Simulation summary

Compound	Space group	Theory	Computed excess of the least direct gap over the band gap in TASK [eV]
monoclinic HgTiAs₂O₈	C2/m, No. 12	TASK	0.00
tetragonal Hf₃GeO₈	I4̄2m, No. 121	TASK	0.12
monoclinic Be₄ZnO₅	P2₁, No. 4	TASK	0.05
monoclinic SiPN₃	P2₁, No. 4	TASK	0.10
trigonal CaBa₂O₃	P3̄m1, No. 164	TASK	0.13
rhombohedral Ga₄HgAs₄Se	R3m, No. 160	TASK	0.00